We ran GGA-PBEsol on orthorhombic BaO3 [Aea2, No. 41] and found that its lowest zone-centre optic mode frequency (negative when imaginary) is 50.53 1/cm, its direction-averaged optical dielectric constant is 3.249 and its static refractive index n(0) averaged over directions is 1.803.